First-principles data

| compound | space group | theory | net magnetic moment μ [μB/atom] |
|---|---|---|---|
| KCoAs | P4/nmm, #129 | r2SCAN | 0.0 |
| MgHf3N4 | Pm-3m, #221 | PBEsol | 0.0 |